| Crystal | Symmetry | Method | Result |
|---|---|---|---|
| trigonal SrOs<sub>2</sub>O<sub>6</sub> | No. 162 | r²SCANh | conventional cell volume 124.1 Å³; number of atoms in the cell 9; volume per atom 13.79 Å³ |
| tetragonal MnCo<sub>2</sub>Tl<sub>3</sub> | No. 123 | MACE-MPA-0 (machine-learned potential) | conventional cell volume (6 atoms) 106.0 Å³ |
| Sc3Li4Si4 | Immm | DFT-r2SCAN | conventional cell volume (22 atoms) 355.6 Å³ |
| InGa4As3Sb2 | Cm | DFT-PBE | conventional cell volume 556.0 Å³; number of atoms in the cell 20 |